1. Ru3Ni2Al5 (P4/mmm): MACE-MPA-0 (machine-learned potential) unit cell volume 130.3 Å³, number of atoms in the cell 10
2. K2Hf(BO3)2 (P-3m1): r²SCAN unit-cell volume 152.5 Å³, number of formula units Z 1
3. Cs2NaAlF6 (Fm-3m): GAM volume of the conventional unit cell 675.5 Å³, number of formula units Z 4, volume per atom 16.89 Å³
4. Ga1 Sn1 Sr1 Zn2 (Imm2): PET-MAD-S 1.6 (machine-learned potential) unit cell volume (10 atoms) 219.2 Å³
5. rock-salt YBi (Fm-3m): r2SCAN+rVV10 unit-cell volume 249.2 Å³, number of atoms in the cell 8
6. Si6 Th5 (Cmmm): PBEsol cell volume 496.5 Å³, number of formula units Z 2, volume per atom 22.57 Å³
7. YNb4S8 (P63/mmc): r²SCAN unit-cell volume 537.9 Å³, number of atoms in the cell 26, volume per atom 20.69 Å³
8. C5 Sc4 Ti2 (C2/m): r²SCAN volume of the conventional unit cell 291.5 Å³, number of formula units Z 2
9. Ta4VN5 (P-6m2): PET-OMat-S (machine-learned potential) conventional cell volume 105.3 Å³, number of atoms in the cell 10
10. ordered Mg$_{0.5}$Zn$_{0.5}$SiO$_{3}$ (R3): rigid-ion Morse (force field) unit cell volume (hexagonal axes) 274.9 Å³, number of atoms in the cell 30
11. rock-salt CoO (Fm-3m): PBEsol unit cell volume 71.96 Å³, number of atoms in the cell 8
12. ordered Sn$_{0.25}$Si$_{0.75}$ (Cm): RPBE unit cell volume (8 atoms) 196.4 Å³
13. Br1 O1 V1 (Pmmn): r2SCAN+U+rVV10 volume of the conventional unit cell (Z = 2) 108.2 Å³, volume per atom 18.03 Å³
14. N2 Sr1 Zn2 (P-3m1): PBE cell volume 69.39 Å³, number of atoms in the cell 5, volume per atom 13.88 Å³
15. B8 Ca1 Hf3 (P6/mmm): r²SCAN cell volume (12 atoms) 124.9 Å³
16. ScGe2SbTe5 (P3m1): rev-vdW-DF2 unit-cell volume 262.6 Å³, number of formula units Z 1
17. Au1 O48 Pb16 Zr15 (P1): r²SCAN unit cell volume 1158 Å³, number of atoms in the cell 80
18. Au5 Rb1 (P6/mmm): r2SCAN+D3(BJ) conventional cell volume 129.5 Å³, number of formula units Z 1, volume per atom 21.58 Å³
19. Ca1 Si2 (I4/mmm): PBEsol volume of the conventional unit cell (6 atoms) 133.1 Å³
20. Cd3 K2 Te4 (Pm): r2SCAN+rVV10 volume of the unit cell 624.8 Å³, number of formula units Z 2
21. Cl2 Li5 P1 S4 (Amm2): r²SCAN cell volume 445.7 Å³, number of formula units Z 2
22. Ca2Zn3GaAl4 (P-4m2): r²SCAN unit cell volume (Z = 1) 193.3 Å³
23. L12 ScIr$_{3}$: r²SCAN unit cell volume (4 atoms) 60.55 Å³
24. In2 O6 Ru1 (P321): r²SCAN volume of the unit cell 326.7 Å³, number of formula units Z 3, volume per atom 12.10 Å³